Simulation summary

r2SCAN predicts that the neutral Mg vacancy in Mg₂SiO₄ [Cmc2₁, orthorhombic] (site 4a at 0 0.36 0.17, Mg-rich) has a defect formation energy without geometry optimisation of 9.05 eV and a change in total magnetic moment of 2 μB. r2SCAN gives the neutral Zn vacancy in orthorhombic ZnGeN₂ (Zn-rich) a defect formation energy without geometry optimisation of 5.76 eV and a change in total magnetic moment of 2 μB. r2SCAN+rVV10 gives a neutral S vacancy in As2Se2S [C2/m] (S-rich) a defect formation energy without geometry optimisation of 1.61 eV and a change in total magnetic moment of 0.0 μB. r2SCAN gives a neutral Sr vacancy in Sr2AgGe3 [Fmmm] (site 8f at 0.25 0.25 0.25, Sr-rich) a defect formation energy without geometry optimisation of 3.19 eV and a change in total magnetic moment of 0.0 μB. r2SCAN gives a neutral Zr vacancy in Zr4Pd2O [Fd-3m] (site 48f at 0.44 0.12 0.12, Zr-rich) a defect formation energy without geometry optimisation of 2.37 eV. r2SCAN predicts that the neutral Si vacancy in Ni₂HfSi₂ [I4/mmm, tetragonal] (Si-rich) has a defect formation energy without geometry optimisation of 3.10 eV and a change in total magnetic moment of 0.0 μB. r2SCAN gives the neutral Nb vacancy in Nb₁₆Ba₃O₂₃ [Cmmm, orthorhombic] (site 4h at 0.33 0 0.5, Nb-rich) a defect formation energy without geometry optimisation of 3.01 eV and a change in total magnetic moment of 0.0 μB. r2SCAN+rVV10 gives the neutral Ge vacancy in Ge₂SeS [P2₁/m, monoclinic] (site 2e at 0.36 0.25 0.88, Ge-rich) a defect formation energy without geometry optimisation of 1.76 eV and a change in total magnetic moment of 0.0 μB.